formula & space group & theory & result \\
\hline
sphalerite zinc(II) selenide & - & PET-MAD-S 1.6 (machine-learned potential) & unit cell volume (Z = 4) 181.9 Å³ \\
platinum(IV) sulfide & Pnnm, no. 58 & r2SCAN & cell volume V 108.0 Å³; number of atoms in the cell 6 \\
MgNi$_2$O$_3$ & P-3m1, no. 164 & rigid-ion Morse (force field) & volume of the conventional unit cell 55.81 Å³; number of formula units Z 1 \\
Ac$_3$InSe$_6$ & Cmc2$_1$, no. 36 & r2SCAN+rVV10 & unit cell volume 1307 Å³; number of atoms in the cell 40; volume per atom 32.67 Å³ \\
Mn$_4$C$_5$ & I4/m, no. 87 & r2SCAN & unit cell volume (Z = 2) 166.0 Å³; volume per atom 9.221 Å³ \\
SrAl$_4$Ga$_2$ & Pmm2, no. 25 & PBEsol & unit cell volume (7 atoms) 147.6 Å³ \\
Sr$_2$CaB$_2$O$_6$ & C2/m, no. 12 & r2SCAN+D4 & unit-cell volume (Z = 2) 273.8 Å³ \\
rock salt gallium(III) arsenide & Fm-3m, no. 225 & PET-OMat-S (machine-learned potential) & cell volume (Z = 4) 156.4 Å³ \\